DFT results

formula, space group, functional, electron polaron level below the CBM [eV], energy gain on self-trapping of an excess electron [eV]
TmTiO3Cl, C2/m, r²SCAN, 1.27, 0.47